Calculated properties

InSb2S4F, sheet by HISS -> ionization energy 6.68 eV
Sr6ScGa(BO3)6 [R-3, No. 148], (31-42)-oriented surface, 2 O termination above Sr2B3O4, from the bulk band edges by HSE06 hybrid DFT -> surface ionization energy 6.84 eV
LaSi2P6 [Cmc2_1, No. 36], (130)-oriented surface, 3 P termination above LaSiP2, LaSiP, P, 3 P, P, LaP, P, LaSiP, Si2P2, SiP, P, SiP, P, SiP3, SiP3, P, SiP, P, SiP, Si2P2, LaSiP, P, LaP, P, 3 P, P, LaSiP, LaSiP2, 3 P and P, from the bulk band edges by r2SCAN meta-GGA -> surface ionization energy 4.83 eV
Zr(AsO4)F [C2/m, No. 12], (010)-oriented surface, O termination above ZrAsO2F, from the bulk band edges by HSE06 hybrid DFT -> surface ionization energy 10.09 eV